Computed values

Task: estimate the LDA result for alpha-cristobalite silica in P4$_{1}$2$_{1}$2.
Answer: volume of the conventional unit cell 169.2 Å³, number of atoms in the cell 12 and volume per atom 14.10 Å³

Q: What does r²SCAN give for rhombohedral magnesium cadmium oxide MgCdO$_{2}$ in R$\bar{3}$m?
A: The unit cell volume (hexagonal axes) is 134.2 Å³ and the number of formula units Z is 3.

Task: estimate the BEEF-vdW result for trigonal tantalum niobium titanium nitride TaNb$_{2}$Ti$_{2}$N$_{5}$ in P3m1.
Answer: unit cell volume 105.6 Å³, number of atoms in the cell 10 and volume per atom 10.56 Å³

Task: estimate the vdW-DF2 result for Pb3Si2C3 in Fmm2.
Answer: unit cell volume 735.2 Å³ and number of formula units Z 4

Task: estimate the r²SCAN result for cubic cobalt diselenide in Pa$\bar{3}$.
Answer: unit cell volume (12 atoms) 203.9 Å³

Task: estimate the BEEF-vdW result for tetragonal niobium digermanide in I4/mmm.
Answer: unit cell volume 99.61 Å³ and number of atoms in the cell 6

Q: What does r²SCAN give for tetragonal yttrium gold aluminum germanide Y$_{2}$Au$_{3}$Al$_{4}$Ge in P$\bar{4}$m2?
A: The unit cell volume (10 atoms) is 193.8 Å³.

Task: estimate the r²SCAN result for hexagonal potassium niobium sulfide KNb$_{2}$S$_{4}$ in P$\bar{6}$m2.
Answer: cell volume V 318.2 Å³, number of atoms in the cell 14 and volume per atom 22.73 Å³

Task: estimate the r²SCAN+D3(BJ) result for trigonal Sn$_{2}$SSe$_{3}$ in P$\bar{3}$m1.
Answer: cell volume V 305.1 Å³, number of atoms in the cell 12 and volume per atom 25.43 Å³

Task: estimate the r²SCAN+D3(BJ) result for monoclinic indium aluminum sulfide InAl$_{2}$S$_{3}$ in C2/m.
Answer: cell volume V 566.8 Å³ and number of atoms in the cell 24

Task: estimate the r²SCAN result for monoclinic In$_{3}$Ga$_{4}$SbAs$_{6}$ in Cm.
Answer: unit cell volume (Z = 2) 727.2 Å³ and volume per atom 25.97 Å³

Q: What does r²SCAN give for hexagonal intermetallic Ca$_{3}$Mg$_{12}$Rh$_{4}$ in P6$_{3}$/mmc?
A: The unit cell volume (38 atoms) is 789.3 Å³.